DFT results

With r2SCAN+rVV10, we obtain for RbCaYBr6 [P-31c, No. 163] an enthalpy of formation of -2.2 eV/atom.